DFT results

At the r2SCAN+rVV10 level, Ra3PI2 (C2/m) shows a volume of the conventional unit cell (24 atoms) of 1049 Å³. According to r2SCAN, MgMoO4·H2O (P-1) has a conventional cell volume of 211.7 Å³ and a number of formula units Z of 2. At the r2SCAN level, LiNi12O13 (C2/m) shows a unit cell volume of 463.3 Å³ and a number of formula units Z of 2. At the r2SCAN level, Zr2TcFe (Fm-3m) shows a volume of the unit cell (Z = 4) of 275.0 Å³. At the MACE-MPA-0 (machine-learned potential) level, LaZrNi2Ge2 (P-3m1) shows a unit-cell volume of 112.3 Å³ and a number of atoms in the cell of 6. According to TM, LiAlSe2 (I-42d) has a volume of the unit cell (16 atoms) of 362.3 Å³ and a volume per atom of 22.64 Å³. At the PBEsol level, CuGeAsTe (R3m) shows a unit cell volume (hexagonal axes, 12 atoms) of 290.3 Å³. According to r2SCAN+rVV10, Ni6BSn2 (Fm-3m) has a cell volume of 425.9 Å³ and a number of formula units Z of 4. At the optB86b-vdW level, TlOCl (Pmmn) shows a cell volume V of 128.5 Å³ and a number of atoms in the cell of 6. At the r2SCAN level, Ba2AgIn4Al3 (P-4m2) shows a unit cell volume of 266.8 Å³ and a number of atoms in the cell of 10. At the PBEsol level, NiZnSi (Pmmm) shows a cell volume of 41.14 Å³, a number of atoms in the cell of 3 and a volume per atom of 13.71 Å³. At the PET-OMat-S (machine-learned potential) level, chalcopyrite CuGaS2 shows a cell volume of 305.7 Å³ and a number of formula units Z of 4. At the r2SCAN+rVV10 level, AgGaI4 (I-4) shows a unit cell volume of 459.7 Å³ and a number of formula units Z of 2. At the LDA level, Cu2GeSTeSe (P21) shows a unit cell volume of 253.9 Å³, a number of formula units Z of 2 and a volume per atom of 21.16 Å³. At the SevenNet-l3i5 (machine-learned potential) level, RhNiCu2 (C2/m) shows a unit cell volume (8 atoms) of 98.53 Å³ and a volume per atom of 12.32 Å³. According to r2SCAN, GeO (P212121) has a conventional cell volume (Z = 8) of 246.7 Å³. According to GFN1-xTB (tight binding), NbMo3Se7Te (P3m1) has a unit cell volume of 231.1 Å³, a number of formula units Z of 1 and a volume per atom of 19.26 Å³. According to r2SCAN, MnOsO4 (P21/c) has a volume of the conventional unit cell of 120.7 Å³, a number of formula units Z of 2 and a volume per atom of 10.06 Å³. According to r2SCAN+D3(BJ), LaOBr (P4/nmm) has a unit cell volume (Z = 2) of 127.2 Å³. At the PBE+D3 level, CuBi (P63/mmc) shows a conventional cell volume of 85.88 Å³ and a number of atoms in the cell of 4. According to HISS, PdAg3Zn4 (P4/mmm) has a unit cell volume (8 atoms) of 123.6 Å³. At the SevenNet-l3i5+D3(BJ) (machine-learned potential) level, SrTiO3 (R3m) shows a unit cell volume (hexagonal axes, Z = 3) of 180.6 Å³. According to PBEsol, Sc2TcAg2 (I4/mmm) has a cell volume (Z = 2) of 174.4 Å³. According to PBE, ZnSb4 (P21/c) has a volume of the unit cell (Z = 2) of 310.8 Å³. According to PBEsol, Ru3Cu4Co (Amm2) (remark: doubtful: it relaxed to a cell whose proportions differ from the given one's by over 8%) has a unit cell volume (16 atoms) of 193.7 Å³ and a volume per atom of 12.11 Å³. At the PBEsol level, Cd4As2Se (P-6m2) shows a unit cell volume (7 atoms) of 200.4 Å³. According to rigid-ion Morse (force field), Mg5ZnGe3O12 (P1) has a volume of the unit cell of 567.3 Å³, a number of formula units Z of 2 and a volume per atom of 13.51 Å³. According to SCAN, InGaAlBN4 (I-4) has a cell volume V of 166.2 Å³, a number of atoms in the cell of 16 and a volume per atom of 10.39 Å³. At the r2SCAN level, Mg3W5Ag2 (Cmme) shows a unit cell volume of 2702 Å³ and a number of formula units Z of 16. According to r2SCAN, NaBiSn2O6 (R3) has a unit cell volume (hexagonal axes) of 388.0 Å³ and a number of formula units Z of 3. At the r2SCAN level, PtSn4 (Ccce) shows a unit cell volume (Z = 4) of 476.1 Å³ and a volume per atom of 23.81 Å³. At the PBEsol level, CoCuIn2 (Fm-3m) shows a volume of the conventional unit cell (Z = 4) of 245.2 Å³.